Calculated properties

compound; symmetry; functional; conventional cell volume [Å³]; number of formula units Z; volume per atom [Å³]
Co4CuIn; F-43m; DFT-PBEsol; 297.4; 4; 12.39